Computed values

crystal  symmetry  system  functional  result
monoclinic La3Ni4Ga2(001) surface  C2/m  La-terminated, with Ni beneath  r2SCAN meta-GGA  WF 2.3 eV
orthorhombic Pb2SiO4  Pnma  -  DFT (PBEsol)  calculated bandgap energy 3.1 eV
Ti4GeC3  P63/mmc  -  r2SCAN meta-GGA  absorptive part ε2 of the interband dielectric function averaged from 800 to 2500 nm 28
monoclinic PbCl4  C2/c  -  G0W0+BSE  binding energy Eb of the lowest-energy direct exciton 1.388 eV; lowest bright exciton energy 3.171 eV; index of refraction n at a wavelength of 589 nm accounting for electron-hole attraction 1.895
rhombohedral Zn3InAlO6  R3m  -  r2SCAN meta-GGA  mean atomic volume 11 A^3/atom
Na2BaOS  Cmcm  -  r2SCAN meta-GGA  hole mass along the a-axis 0.45 mₑ; m*h,∥c 5.0 mₑ
hexagonal Mg3RuRh2Ga3  P-62m  -  r2SCAN meta-GGA  bulk modulus B0 120 GPa
RbYbBr3  Pnma  -  r2SCAN shifted to the HSE06 gap + spin-orbit coupling  calculated onset–gap separation (E_onset − E_gap) 0.64 eV; direct-transition absorption onset at α = 10 × 10⁴ cm⁻¹ 3.68 eV; direct optical absorption coefficient α at λ = 589 nm 0.00 per μm; ideal solar cell efficiency for a 0.5 μm thick absorber with direct absorption only 6.4 %